DFT (r2SCAN) run on HfNbMn2 (space group I4/mmm) finished: largest atomic moment = 3.49 μB, magnetisation = 0.00 T, size of the spin polarisation at Fermi level = 0.00 %
r2SCAN+SOC run on SmPdAs (space group P63mc) (remark: The undoped crystal's own electrons and holes change the coefficient by 10 μV/K or more up to 10²⁰ per cm³ at 300 K, up to 10²⁰ at 600 K and up to 10²¹ at 900 K, and the second set's often at heavier doping and lower temperature too. Those values, of which some even have their sign reversed, hang on the overlap, and on giving electrons and holes the same relaxation time. r2SCAN can close a real gap. In the DFT code and without spin-orbit coupling, HSE06 gives these bands no gap) finished: undoped Seebeck coefficient (300 K) = -13 μV/K, undoped Seebeck coefficient (600 K) = -12 μV/K, undoped Seebeck coefficient (900 K) = -7 μV/K
DFT (r2SCAN) run on Sm2Cu2In (space group P4/mbm) finished: electrons per atom (filled shells, In 5p) = 2.4, band centre from the Fermi level (filled shells, In 5p) = -1.91 eV
DFT (r2SCAN) run on Nb2MoIn (space group P4/mmm) finished: permittivity at 633 nm (ε1) = 12, permittivity at 633 nm (ε2) = 28
DFT (r2SCAN) run on ScPt2Si (space group Cmcm) finished: rms displacement at 298 K (Si, a) = 0.070 Å, rms displacement at 298 K (Si, b) = 0.071 Å, rms displacement at 298 K (Si, c) = 0.069 Å
DFT (r2SCAN) run on Ti6O2N (space group P-31m) finished: electrons per atom (filled shells, Ti 3d) = 2.8, band centre from the Fermi level (filled shells, Ti 3d) = -1.71 eV, electrons per atom (filled shells, O 2p) = 4.9, band centre from the Fermi level (filled shells, O 2p) = -7.31 eV, electrons per atom (filled shells, N 2p) = 4.1, band centre from the Fermi level (filled shells, N 2p) = -5.23 eV
optB88-vdW run on wurtzite magnesium telluride, vanadium substituting for magnesium, site fraction 1/18 finished: net spin moment of the cell = 3 μB, largest spin moment on one atom = 2.796 μB
r2SCAN+rVV10 run on C2H10AlB5N2O10 (space group Pc) finished: formation energy = -1.6 eV/atom